DFT results

monoclinic SrAu₃Si₂(100) (No. 12) (14.6 Å film) was studied in PBEsol, where its work function Φ equals 3.8 eV.
Within r2SCAN, tetragonal Rh₂CoSn(001) (No. 139) (outermost layer CoSn, subsurface 2 Rh) is found to have a work function Φ of 4.0 eV.
Within r2SCAN, the (001) surface of YRh4B4 (P42/nmc) (ending in Rh2B2 over Rh2B2) is found to have a work function Φ of 4.8 eV.
Within r2SCAN, the (101) surface of CuIrSiS4 (Imma) (ending in Si over Cu) is found to have a work function Φ of 5.1 eV.
Within optB88-vdW, monoclinic BaCuCrTe₃(010) (No. 11) (10.5 Å film) is found to have a work function Φ of 3.8 eV.
Within r2SCAN, epsilon-Ti₂N(211) is found to have a work function Φ of 3.4 eV.
hexagonal RuCo₃(112̄0) (No. 187) (5.1 Å film) was studied in r2SCAN (remark: doubtful), where its work function Φ equals 4.5 eV.
orthorhombic ordered Sr₁.₅Ca₁.₅Au₂(011) (No. 38) (outermost layer Au, subsurface Sr) was studied in r2SCAN, where its work function Φ equals 2.7 eV.
hexagonal Pd₃B(101̄0) (No. 182) (outermost layer a half-occupied layer of Pd, subsurface Pd₂B) was studied in r2SCAN, where its work function Φ equals 4.7 eV.
monoclinic SrRhSi₂(001) (No. 11) (outermost layer Si, subsurface Sr) was studied in r2SCAN, where its work function Φ equals 3.2 eV.
Within r2SCAN, hexagonal ScAlSi(202̄1) (No. 189) is found to have a work function Φ of 4.0 eV.
The (110) surface of Ti2C (Fd-3m) (ending in Ti (out of Ti2C) over Ti2C and Ti2C) was studied in r2SCAN, where its work function Φ equals 3.6 eV.
tetragonal MgPt₂Al(110) (No. 123) (4.1 Å film) was studied in HSE06, where its work function Φ equals 4.4 eV.
Within r2SCAN, tetragonal MgPd₄(121) (No. 87) is found to have a work function Φ of 4.8 eV.
Within r2SCAN, hexagonal HgZr₄N₃(101̄2) (No. 194) is found to have a work function Φ of 3.3 eV.
Within r2SCAN, hexagonal GdAuIn(0001) (No. 189) (outermost layer Gd₃Au, subsurface Au₂In₃) is found to have a work function Φ of 3.1 eV.
orthorhombic NbVP(210) (No. 62) (outermost layer P, subsurface Nb) was studied in r2SCAN, where its work function Φ equals 4.3 eV.
The (210) surface of Pb8Te (I4/mmm) was studied in r2SCAN, where its work function Φ equals 4.0 eV.
Within r2SCAN, rhombohedral LaY₂ScIn₄(101̄0) (No. 166) (7.6 Å film) is found to have a work function Φ of 3.3 eV.
Within r2SCAN, tetragonal LaNiRuSi₂(103) (No. 119) (outermost layer Ru, subsurface Si) is found to have a work function Φ of 3.7 eV.
tetragonal Zr₄RhIr(101) (No. 97) (outermost layer Zr, subsurface Rh) was studied in r2SCAN, where its work function Φ equals 3.7 eV.
Within r2SCAN, orthorhombic YAu(001) (No. 63) (outermost layer YAu, subsurface YAu) is found to have a work function Φ of 3.4 eV.
The (103) surface of Ba2LuO4 (I4/mmm) (ending in half a plane of O over Ba) was studied in r2SCAN, where its work function Φ equals 4.8 eV.
Within r2SCAN, tetragonal Sc₄HfAg₃(101) (No. 123) (outermost layer Sc, subsurface Ag) is found to have a work function Φ of 3.5 eV.
Within r2SCAN, cubic BaPtGe(100) (No. 198) is found to have a work function Φ of 2.9 eV.
Within r2SCAN, the (100) surface of ErPS (Pnma) (ending in P over ErS) is found to have a work function Φ of 3.8 eV.
tetragonal Hf₅Ru₄Ni(101) (No. 123) (12.5 Å film) was studied in GAM, where its work function Φ equals 3.5 eV.
cubic WMo₂Tc(110) (No. 225) was studied in r2SCAN, where its work function Φ equals 4.7 eV.
A sheet of PtV2Te6 (C2/m) (1 layer) was studied in HISS, where its work function Φ equals 5.6 eV.
Within PBEsol, rhombohedral Rh₂Pd₃(101̄1) (No. 166) (9.4 Å film) is found to have a work function Φ of 5.0 eV.
Within rev-vdW-DF2, the (110) surface of LaYAgAl (P4mm) (7.6 Å film) is found to have a work function Φ of 3.4 eV.
orthorhombic Mn₂CoSn₃(001) (No. 65) (outermost layer Mn₂CoSn, subsurface 2 Sn) was studied in r2SCAN, where its work function Φ equals 4.5 eV.